- KMnPu2Se4 in Cmcm: r2SCAN+rVV10 unit-cell volume (Z = 4) 882.2 Å³, volume per atom 27.57 Å³